Computed values

At the r²SCAN level, Zn₂PdLa₂ in C2/m shows a computed band gap of 0.00 eV.

At the HSE level, PdPtTi in P4/nmm shows an atomic volume of 15.3 A^3/atom.

At the r2SCAN with spin–orbit coupling level, mobile electrons in C₄H₇N₈NaO₃ in P1̄ shows a thermopower S with 1e+18 carriers/cm³ at 900 K of -766 μV K⁻¹, a thermopower S with 1e+19 carriers/cm³ at 900 K of -568 μV K⁻¹, a thermopower S with 1e+20 carriers/cm³ at 900 K of -369 μV K⁻¹ and a thermopower S with 1e+21 carriers/cm³ at 900 K of -171 μV K⁻¹.

At the r²SCAN level, a (213̄4)-oriented MoSr₃O₆ surface in R3̄ (top layer Sr, then SrO₆, Sr and 2 Mo) shows a vertical relaxation of surface strontium (negative towards the centre of the slab) of -0.23 Å.